First-principles data

1. LaN6NbTa2 (space group Pnma, No. 62): HSE06 cell volume V (Z = 4) 528.4 Å³
2. BaHf2O6Sr (space group Imm2, No. 44): PBE cell volume 287.9 Å³, number of formula units Z 2
3. Ba3CaO10Ti4 (space group I4/mmm, No. 139): PBEsol volume of the unit cell 492.2 Å³, number of formula units Z 2
4. As2BaCaZn (space group Cmc21, No. 36): PBEsol unit-cell volume (Z = 4) 519.0 Å³
5. HgSnSe (space group P3m1): PBEsol cell volume V (3 atoms) 79.10 Å³
6. B4Cd7O12 (space group P21/c, No. 14): r2SCAN unit-cell volume 587.0 Å³, number of formula units Z 2
7. Pd4SbSn3Zr4 (space group P-43m, No. 215): r2SCAN unit cell volume (Z = 1) 258.1 Å³
8. K2TiAs2 (space group Ibam): PBE cell volume V 642.7 Å³, number of atoms in the cell 20
9. BiO2SbSe2 (space group Cmmm, No. 65): PBE cell volume 259.8 Å³, number of atoms in the cell 12
10. NbW6 (space group R-3m, No. 166): PBEsol cell volume V (hexagonal axes) 333.7 Å³, number of atoms in the cell 21, volume per atom 15.89 Å³
11. GaSe2Zn (space group P-3m1, No. 164): r2SCAN+rVV10 unit cell volume 196.1 Å³, number of atoms in the cell 8, volume per atom 24.51 Å³
12. GdC2 (space group Cmcm): r2SCAN unit-cell volume 151.4 Å³, number of formula units Z 4
13. NbS8Ti2V (space group Pmmm, No. 47): PBEsol cell volume V (12 atoms) 223.9 Å³
14. NiO7S2 (space group P-1, No. 2): PET-OMat-S (machine-learned potential) unit cell volume 274.9 Å³, number of atoms in the cell 20
15. BiO6Pd3 (space group Cmmm, No. 65): r2SCAN volume of the conventional unit cell 247.8 Å³, number of atoms in the cell 20
16. AlIn2S2Se2 (space group C2/m, No. 12): HSE06 cell volume (Z = 2) 308.3 Å³
17. Cu3In2Ge (space group P6/mmm): r2SCAN cell volume (6 atoms) 105.3 Å³
18. BaGa4O7 (space group C2/c): HSE06 volume of the conventional unit cell (48 atoms) 722.9 Å³
19. K3LuBr6 (space group C2/c): r2SCAN+rVV10 conventional cell volume (40 atoms) 1350 Å³
20. CdHgSe3Zn (space group Cm, No. 8): PET-OMat-S (machine-learned potential) unit-cell volume 335.2 Å³, number of formula units Z 2, volume per atom 27.93 Å³
21. GeTi (space group P213, No. 198): PET-OMat-S (machine-learned potential) cell volume 131.9 Å³, number of formula units Z 4
22. AlCdLiTe3 (space group C222, No. 21): r2SCAN+rVV10 cell volume V 745.4 Å³, number of formula units Z 4
23. CuK3O2 (space group P41212, No. 92): r2SCAN+U unit cell volume 962.9 Å³, number of atoms in the cell 48
24. Al3CoCu2 (space group P4/mmm, No. 123): PBEsol unit cell volume 74.07 Å³, number of formula units Z 1, volume per atom 12.34 Å³